Calculated properties

According to r2SCAN, BiZr₂ in I4/mmm, tetragonal has a width of hyperbolic range of 0.00 eV and a mean interband ε2 from 800 to 2500 nm of 31.
According to r2SCAN, Ru₂GeSb in Pmc2₁, orthorhombic has a width of hyperbolic range of 0.12 eV and a mean interband ε2 from 800 to 2500 nm of 15.
According to r2SCAN, AuPt₃B in C2/m, monoclinic has a width of hyperbolic range of 0.00 eV and a mean interband ε2 from 800 to 2500 nm of 38.
According to r2SCAN, InPt₄ in I4/m, tetragonal has a width of hyperbolic range of 0.00 eV and a mean interband ε2 from 800 to 2500 nm of 48.
According to r2SCAN, Y2RuZn in P4/mmm has a width of hyperbolic range of 0.00 eV and a mean interband ε2 from 800 to 2500 nm of 24.
According to r2SCAN, Ga₃Pd in Pnma, orthorhombic has a width of hyperbolic range of 0.00 eV and a mean interband ε2 from 800 to 2500 nm of 44.
According to r2SCAN, Y2RuAuC in P4/mmm has a width of hyperbolic range of 0.00 eV and a mean interband ε2 from 800 to 2500 nm of 21.
At the r2SCAN level, Ni3Ge2 in Pmma shows a width of hyperbolic range of 0.00 eV and a mean interband ε2 from 800 to 2500 nm of 39.
According to r2SCAN, AlAg₂Ca₂ in C2/m, monoclinic has a width of hyperbolic range of 0.00 eV and a mean interband ε2 from 800 to 2500 nm of 40.
At the r2SCAN level, Sn₄PtCa in P2₁/m, monoclinic shows a width of hyperbolic range of 0.00 eV and a mean interband ε2 from 800 to 2500 nm of 61.
According to r2SCAN, Ca2LaIn3 in Cmmm has a width of hyperbolic range of 0.00 eV and a mean interband ε2 from 800 to 2500 nm of 32.
According to r2SCAN, RhGa2Al6 in P-62m has a width of hyperbolic range of 0.00 eV and a mean interband ε2 from 800 to 2500 nm of 32.
At the r2SCAN level, Al₄ScY₃ in P4/mmm, tetragonal shows a width of hyperbolic range of 0.00 eV and a mean interband ε2 from 800 to 2500 nm of 24.
At the r2SCAN level, Sc3Ag2Au in P4/mmm shows a width of hyperbolic range of 0.00 eV and a mean interband ε2 from 800 to 2500 nm of 17.
At the r2SCAN level, Mg2Rh in Pnma shows a width of hyperbolic range of 0.00 eV and a mean interband ε2 from 800 to 2500 nm of 30.
According to r2SCAN, IrNb₅Ta₂ in I4/mmm, tetragonal has a width of hyperbolic range of 0.00 eV and a mean interband ε2 from 800 to 2500 nm of 53.